DFT results

Task: estimate the VASP (HSE06 on PBE+U geometries) result for 6-nm-thick Ca-doped Ga$_{19}$In$_{17}$N$_{36}$.
Answer: defect level (VBM = 0) 0.5124 eV, E$_b$ (electron capture) 0.267 eV, base-10 logarithm of the SRH lifetime τ$_{SRH}$ -6.31 s and log10 of the IQE at an injection current density of 10 A/cm² 1.85 %